According to r2SCAN, LiBeN2H5F4 (Pna21) (remark: signs depend on the cell's orientation) has an electrons' part of the Pockels coefficient (r13) of 0.13 pm/V, an electrons' part of the Pockels coefficient (r51) of 0.12 pm/V, an electrons' part of the Pockels coefficient (r33) of 0.37 pm/V, an electrons' part of the Pockels coefficient (r23) of 0.32 pm/V and an electrons' part of the Pockels coefficient (r42) of 0.32 pm/V.
At the r2SCAN and r2SCAN+rVV10 level, S4TaTl3 (I-43m) (remark: signs depend on the cell's orientation) shows an electrons' part of the Pockels coefficient (r41) of -0.81 pm/V.
According to r2SCAN, O5Sc2Zn2 (R3m) (remark: signs depend on the cell's orientation) has an electrons' part of the Pockels coefficient (r22) of 0.89 pm/V, an electrons' part of the Pockels coefficient (r33) of 0.17 pm/V, an electrons' part of the Pockels coefficient (r51) of -0.04 pm/V and an electrons' part of the Pockels coefficient (r13) of -0.04 pm/V.
According to r2SCAN, As2La4O4S5 (P1) (remark: signs depend on the cell's orientation) has an electrons' part of the Pockels coefficient (r11) of -1.84 pm/V, an electrons' part of the Pockels coefficient (r13) of -0.30 pm/V, an electrons' part of the Pockels coefficient (r22) of -1.03 pm/V, an electrons' part of the Pockels coefficient (r51) of -0.34 pm/V, an electrons' part of the Pockels coefficient (r63) of -0.13 pm/V and an electrons' part of the Pockels coefficient (r23) of 0.22 pm/V.
At the r2SCAN and r2SCAN+rVV10 level, CdPSb (C2) (remark: signs depend on the cell's orientation) shows an electrons' part of the Pockels coefficient (r32) of -0.14 pm/V, an electrons' part of the Pockels coefficient (r52) of 0.49 pm/V, an electrons' part of the Pockels coefficient (r22) of -0.65 pm/V, an electrons' part of the Pockels coefficient (r61) of 1.07 pm/V, an electrons' part of the Pockels coefficient (r41) of 0.65 pm/V and an electrons' part of the Pockels coefficient (r63) of 0.53 pm/V.
At the r2SCAN level, Cu2CdSiS4 (Pmn21) (remark: signs depend on the cell's orientation) shows an electrons' part of the Pockels coefficient (r33) of -0.55 pm/V, an electrons' part of the Pockels coefficient (r51) of 0.01 pm/V, an electrons' part of the Pockels coefficient (r23) of -0.06 pm/V, an electrons' part of the Pockels coefficient (r42) of -0.05 pm/V and an electrons' part of the Pockels coefficient (r13) of 0.01 pm/V.
At the r2SCAN level, ordered ZnGe0.5Si0.5As2 (I-4) (remark: signs depend on the cell's orientation) shows an electrons' part of the Pockels coefficient (r63) of -3.97 pm/V, an electrons' part of the Pockels coefficient (r41) of -3.86 pm/V, an electrons' part of the Pockels coefficient (r51) of 0.23 pm/V and an electrons' part of the Pockels coefficient (r13) of 0.24 pm/V.
At the r2SCAN and r2SCAN+rVV10 level, AgCd2GaSe4 (I-42m) (remark: signs depend on the cell's orientation) shows an electrons' part of the Pockels coefficient (r41) of 2.76 pm/V and an electrons' part of the Pockels coefficient (r63) of 2.72 pm/V.